Calculated properties

At the r2SCAN level, RbLu(SO₄)₂ (P2/c) shows a frequency of the most intense Raman mode of 1004 cm-1, a % of total integrated Raman intensity in the dominant peak of 26, a differential Raman cross section per unit volume of the strongest line of 54 ×10⁻⁹ per cm per sr, a combined scattering efficiency of all Raman-active modes of 200 ×10⁻⁹ per cm per sr and a Tr(ε_∞)/3 of 2.57. According to r2SCAN, RbTmO2 (R-3m) has a frequency of the most intense Raman mode of 374 cm-1 and a Tr(ε_∞)/3 of 3.44. At the r²SCAN+rVV10 and r²SCAN level, InSbSe (Cm) shows a frequency of the most intense Raman mode of 129 cm-1, a % of total integrated Raman intensity in the dominant peak of 74, a differential Raman cross section per unit volume of the strongest line of 15000 ×10⁻⁹ per cm per sr, a combined scattering efficiency of all Raman-active modes of 20000 ×10⁻⁹ per cm per sr and a Tr(ε_∞)/3 of 7.70. At the r2SCAN level, Bi₁₄Mo₅O₃₆ (C2) shows a frequency of the most intense Raman mode of 872 cm-1, a % of total integrated Raman intensity in the dominant peak of 23, a differential Raman cross section per unit volume of the strongest line of 800 ×10⁻⁹ per cm per sr, a combined scattering efficiency of all Raman-active modes of 3500 ×10⁻⁹ per cm per sr and a Tr(ε_∞)/3 of 5.34. At the r2SCAN level, AgBiMo₂O₈ (I4̄m2) shows a frequency of the most intense Raman mode of 884 cm-1, a % of total integrated Raman intensity in the dominant peak of 28, a differential Raman cross section per unit volume of the strongest line of 760 ×10⁻⁹ per cm per sr, a combined scattering efficiency of all Raman-active modes of 2700 ×10⁻⁹ per cm per sr and a Tr(ε_∞)/3 of 4.52. At the r2SCAN level, CuAlSeS (Cc) shows a frequency of the most intense Raman mode of 258 cm-1, a % of total integrated Raman intensity in the dominant peak of 50, a differential Raman cross section per unit volume of the strongest line of 1200 ×10⁻⁹ per cm per sr, a combined scattering efficiency of all Raman-active modes of 2400 ×10⁻⁹ per cm per sr and a Tr(ε_∞)/3 of 6.47. At the r2SCAN level, Mg3ZnO4 (Cm) shows a frequency of the most intense Raman mode of 358 cm-1, a % of total integrated Raman intensity in the dominant peak of 15, a differential Raman cross section per unit volume of the strongest line of 6.8 ×10⁻⁹ per cm per sr, a combined scattering efficiency of all Raman-active modes of 44 ×10⁻⁹ per cm per sr and a Tr(ε_∞)/3 of 3.09. According to r2SCAN, Ag₃TiF₇ (R3m) has a frequency of the most intense Raman mode of 548 cm-1, a % of total integrated Raman intensity in the dominant peak of 47, a differential Raman cross section per unit volume of the strongest line of 370 ×10⁻⁹ per cm per sr, a combined scattering efficiency of all Raman-active modes of 770 ×10⁻⁹ per cm per sr and a Tr(ε_∞)/3 of 3.45. According to r2SCAN, CaSnSiO₅ (C2/c) has a frequency of the most intense Raman mode of 319 cm-1, a % of total integrated Raman intensity in the dominant peak of 26, a differential Raman cross section per unit volume of the strongest line of 45 ×10⁻⁹ per cm per sr, a combined scattering efficiency of all Raman-active modes of 180 ×10⁻⁹ per cm per sr and a Tr(ε_∞)/3 of 3.21. According to r2SCAN, Ba6Mg7F26 (Immm) has a frequency of the most intense Raman mode of 222 cm-1, a % of total integrated Raman intensity in the dominant peak of 14, a differential Raman cross section per unit volume of the strongest line of 3.5 ×10⁻⁹ per cm per sr, a combined scattering efficiency of all Raman-active modes of 25 ×10⁻⁹ per cm per sr and a Tr(ε_∞)/3 of 2.27. At the r²SCAN+rVV10 and r²SCAN level, MoTe₂ (P6̄m2) shows a frequency of the most intense Raman mode of 176 cm-1, a % of total integrated Raman intensity in the dominant peak of 96, a differential Raman cross section per unit volume of the strongest line of 3900 ×10⁻⁹ per cm per sr, a combined scattering efficiency of all Raman-active modes of 4100 ×10⁻⁹ per cm per sr and a Tr(ε_∞)/3 of 13.01. When MoTe2 (2H, P63/mmc) is measured, the electronic permittivity is 8.4 (along c, from reflectance at 1.6 um, at liquid-nitrogen temperature). At the r²SCAN+rVV10 and r²SCAN level, Y₄AgBiS₈ (R3m) shows a frequency of the most intense Raman mode of 311 cm-1, a % of total integrated Raman intensity in the dominant peak of 19, a differential Raman cross section per unit volume of the strongest line of 820 ×10⁻⁹ per cm per sr, a combined scattering efficiency of all Raman-active modes of 4400 ×10⁻⁹ per cm per sr and a Tr(ε_∞)/3 of 5.98. At the r2SCAN level, La4Cu4O4Se3S (P4mm) shows a frequency of the most intense Raman mode of 64 cm-1, a % of total integrated Raman intensity in the dominant peak of 33, a differential Raman cross section per unit volume of the strongest line of 1000 ×10⁻⁹ per cm per sr, a combined scattering efficiency of all Raman-active modes of 3200 ×10⁻⁹ per cm per sr and a Tr(ε_∞)/3 of 7.01. According to r²SCAN+rVV10 and r²SCAN, Zn₅Te₄S (Imm2) has a frequency of the most intense Raman mode of 197 cm-1, a % of total integrated Raman intensity in the dominant peak of 33, a differential Raman cross section per unit volume of the strongest line of 310 ×10⁻⁹ per cm per sr, a combined scattering efficiency of all Raman-active modes of 940 ×10⁻⁹ per cm per sr and a Tr(ε_∞)/3 of 7.48. At the r2SCAN level, Cd2Si2AsP3 (C2) shows a frequency of the most intense Raman mode of 85 cm-1, a % of total integrated Raman intensity in the dominant peak of 16, a differential Raman cross section per unit volume of the strongest line of 320 ×10⁻⁹ per cm per sr, a combined scattering efficiency of all Raman-active modes of 2000 ×10⁻⁹ per cm per sr and a Tr(ε_∞)/3 of 10.01. At the r2SCAN level, Rb₂SrP₂O₇ (C2/c) shows a frequency of the most intense Raman mode of 1026 cm-1, a % of total integrated Raman intensity in the dominant peak of 34, a differential Raman cross section per unit volume of the strongest line of 38 ×10⁻⁹ per cm per sr, a combined scattering efficiency of all Raman-active modes of 110 ×10⁻⁹ per cm per sr and a Tr(ε_∞)/3 of 2.47.